First-principles data

compound & space group & system & expt. & theory & remark & result \\
\hline
CaCoRhB2 & I-4m2, tetragonal & - & - & r2SCAN & - & interband ε2 at 0.5 eV 61; interband ε2 at 0.75 eV 35; interband ε2 at 1 eV 28; interband ε2 at 1.25 eV 17; interband ε2 at 1.5 eV 14; interband ε2 at 2 eV 13 \\
Hf4InN & P2/m, monoclinic & - & - & PET-OMat-S (machine-learned potential) & - & isotropic shear modulus μ (Hill approximation) 61.36 GPa; Hill-averaged Young's modulus 158.1 GPa; Poisson's ratio from the Hill-averaged bulk and shear moduli 0.288 \\
Ni8Rh & I4/mmm, tetragonal & - & - & r2SCAN & - & Ni 3d orbital occupancy per atom 8.8; DOS-weighted average of E − EF over occupied Ni 3d states -2.40 eV; Rh 4d orbital occupancy per atom 8.4; DOS-weighted average of E − EF over occupied Rh 4d states -3.30 eV \\
1T'-tantalum(IV) telluride & - & - & - & r2SCAN+rVV10 & - & real part of the dielectric constant at a wavelength of 633 nm 5.8; imaginary part of the dielectric function at 633 nm 13 \\
CaPd2Zn2 & I4/mmm & - & - & r2SCAN & - & Pd–Zn nearest-neighbor distance 2.48 Å; Ca–Zn nearest-neighbor distance 3.15 Å \\
tetragonal ADA (monoammonium arsenate) & - & - & formation enthalpy -1052 kJ/mol (298 K) & vdW-DF3-opt2 & - & formation energy from the elements -0.94 eV per atom \\
ThSi2-type yttrium disilicide & - & dilute-limit Sb incorporation & - & r2SCAN & it replaces Si; with a chemical potential of 0.0 eV for the replaced atom & solution energy relative to the elemental solute 1.26 eV \\
Ra2Cu(OH)6 & P2_1/c, monoclinic & - & - & r2SCAN & - & abs(m_spin) on Cu (SOC) 0.67 μ_B; net spin moment with SOC 1.00 μB per formula unit \\